Formula	Symmetry	Functional	Result
La4BiTeSe2	P2/m, No. 10	r²SCAN+rVV10	La 5d contribution to N(E_F) in states per eV per La atom 0.67; La 4f contribution to N(E_F) in states per eV per La atom 0.15; Bi 6s contribution to N(E_F) in states per eV per Bi atom 0.002; Bi 6p contribution to N(E_F) in states per eV per Bi atom 0.13; Te 5s contribution to N(E_F) in states per eV per Te atom 0.002; Te 5p contribution to N(E_F) in states per eV per Te atom 0.061
C14H26CuO20S2	P-1, No. 2	r²SCAN+rVV10	effective DOS N_v (T = 300 K) 1.2e+21 cm^-3; energy separation to the next valence band of the same spin 0.00 eV; splitting between the highest spin-up and highest spin-down valence states 0.00 eV